First-principles data

1. CsLa18O27 (C2/m): DFT-r2SCAN unit-cell volume 1848 Å³, number of atoms in the cell 92, volume per atom 20.09 Å³
2. BaSe (Immm): r2SCAN+rVV10 unit-cell volume 389.2 Å³, number of atoms in the cell 12